First-principles data

Task: estimate the SOGGA result for CoNi$_7$B$_4$ [Amm2].
Answer: net magnetization 0.06 Bohr magnetons per atom

Q: What does PBEsol give for GdIr$_3$Pt$_2$ [P6/mmm]?
A: The frequency of the lowest Γ-point optical mode (negative values denote imaginary frequencies) is 12.07 1/cm.

Q: What does HSE06 give for K$_4$InBr$_4$Cl [I4/m]?
A: The calculated minimum direct band gap is 3.88 eV and the bandgap calculated with spin–orbit coupling (SOC) is 3.82 eV.

Q: What does HSE06 give for Zr substituting for Nb (site 3 of 3) in Nb5Ru6Pt [C2/m] (1 in 10) (remark: doubtful: the cells may differ in a second way, such as a distortion that only some of them made, so their differences needn't come from the stated change)?
A: The ΔE$_{sub}$ is -0.80 eV.

Task: estimate the HSE06 + SOC result for CB electrons in Ag$_4$HfTe$_4$ [I$\bar{4}$2m].
Answer: S at carrier concentration 1e+18 cm⁻³ and T = 900 K -716 uV/K, S at carrier concentration 1e+19 cm⁻³ and T = 900 K -518 uV/K, S at carrier concentration 1e+20 cm⁻³ and T = 900 K -321 uV/K and S at carrier concentration 1e+21 cm⁻³ and T = 900 K -135 uV/K

Q: What does r2SCAN with HSE06 band edges give for a K substitutional on Ba in BaBi$_2$O$_6$ [P$\bar{3}$1m] (at the chemical potentials of the host's decomposition phases)?
A: The formation energy E$_f$ of the defect with charge +1 for a Fermi level at the top of the valence band is 1.68 eV, the formation energy E$_f$ of the defect with charge 0 for a Fermi level at the top of the valence band is 2.46 eV and the formation energy E$_f$ of the defect with charge -1 for a Fermi level at the top of the valence band is 3.40 eV.

Q: What does r2SCAN+rVV10 give for a bilayer with BiOCl on top of PtSSe?
A: The binding energy between the layers is 12.5 meV Å⁻², the d$_{int}$ is 3.38 Å and the potential step due to the interface dipole is -0.0700 eV.

Task: estimate the r2SCAN+rVV10 shifted to the HSE06 gap result for (NH$_4$)$_2$HPO$_4$ [P2$_1$/c].
Answer: refractive index extrapolated to infinite wavelength 1.52, high-frequency relative permittivity 2.31, refractive index at 589 nm 1.53, zero-frequency electronic birefringence Δn(0) 0.020, 589 nm birefringence 0.020 and constringence 82
In the lab, it shows a refractive index of 1.53 (monoclinic, at 589 nm, anisotropic crystal).

Task: estimate the r2SCAN with HSE06 band edges result for F vacancy in tetragonal LaOF [P4/nmm] (remark: further charges may be stable).
Answer: zero-phonon transition energy for hole capture by the q = 0 defect 4.20 eV

Task: estimate the r2SCAN result for Ti$_3$VGa$_2$ [P$\bar{3}$m1].
Answer: N_3d(E$_F$) of Ti in states/(eV·Ti atom) 1.01, N_3d(E$_F$) of V in states/(eV·V atom) 0.94, N_4s(E$_F$) of Ga in states/(eV·Ga atom) 0.013 and N_4p(E$_F$) of Ga in states/(eV·Ga atom) 0.089

Task: estimate the r2SCAN+rVV10 with HSE06 band edges result for R-3c IrF3(10-14) on Ia-3 Lu2O3(110).
Answer: valence-band offset (IrF$_3$ minus Lu$_2$O$_3$) 1.10 eV and conduction-band offset (IrF$_3$ minus Lu$_2$O$_3$) -1.39 eV

Q: What does PBE0 give for a C substitutional on N complexed with a C substitutional on N in β-Si$_3$N$_4$?
A: The transition level ε(0/−2) measured from the VBM is 3.78 eV.

Q: What does r2SCAN give for CoPdAs [P4/nmm]?
A: The Fermi-level density of states is 0.19 per eV per atom.

Task: estimate the AMSET (on HSE06's bands) result for In$_3$As$_2$P [P3m1] (wavelength: 850, thickness: 1500, diameter: 30, bias: 3, gap: HSE06, bands: hse06).
Answer: electron mobility in the photodiode 6952.7 cm²/Vs and μ$_p$ in the photodiode 282.5 cm²/Vs

Q: What does r2SCAN+U give for PbRhPuO$_6$ [P$\bar{3}$1c]?
A: The cell volume per atom is 14.7 Å³/atom.

Q: What does PBEsol+DMFT give for a slab cut parallel to the (001) plane of CoRh$_2$Te$_4$ (ca. 12 Å thick, in the ordered crystal's own setting)?
A: The largest persistent d-electron local moment in the paramagnet is 0.303 μB, the instantaneous d-shell moment (maximum over sites) is 1.392 μB and the QP mass enhancement is 1.253.